Computed values

## C18H22N4O6 (space group P-1)
r2SCAN with spin–orbit coupling results
VB spin splitting: 0.00 meV
valence-band spin-splitting coefficient α: 0.00 eV Å
spin splitting of the conduction band: 0.00 meV
SOC-induced spin-splitting parameter α (conduction band): 0.00 eV Å